formula	space group	functional	result
monoclinic CoFe$_{2}$Au$_{6}$Zr$_{3}$	No. 12	DFT (r2SCAN)	cell volume V 392.8 Å³; number of formula units Z 2; volume per atom 16.37 Å³
Sr2ZrPbO6	C2/m	DFT (PBE)	volume of the unit cell 292.7 Å³; number of atoms in the cell 20
CeZnCd	P-62m	MACE-MPA-0 (machine-learned potential)	volume of the conventional unit cell 212.0 Å³; number of formula units Z 3
marcasite-type FeSe$_{2}$	-	DFT (PBEsol)	unit cell volume (6 atoms) 95.49 Å³; volume per atom 15.91 Å³
trigonal Al$_{2}$PAs	No. 156	DFT (PBEsol)	unit cell volume 86.81 Å³; number of formula units Z 1
orthorhombic TiSrO$_{3}$	No. 74	DFT (r2SCAN)	unit cell volume (20 atoms) 238.4 Å³
Sr32ZrV7N32	P1	DFT (r2SCAN)	conventional cell volume 1354 Å³; number of atoms in the cell 72; volume per atom 18.80 Å³
triclinic Mn$_{17}$Y$_{2}$C$_{2}$	No. 1	DFT (r2SCAN)	volume of the unit cell (Z = 1) 307.4 Å³; volume per atom 14.64 Å³
Mn4Fe5Si3	Imm2	SevenNet-0 (machine-learned potential)	unit cell volume (24 atoms) 265.5 Å³
neighborite (MgNaF$_{3}$)	-	DFT (r2SCAN)	volume of the unit cell (20 atoms) 222.2 Å³
In2GaN2As	P3m1	DFT (PBEsol)	unit cell volume 104.9 Å³; number of atoms in the cell 6; volume per atom 17.49 Å³
DyAl	Pm-3m	PBEsol+U	cell volume 48.57 Å³; number of formula units Z 1; volume per atom 24.29 Å³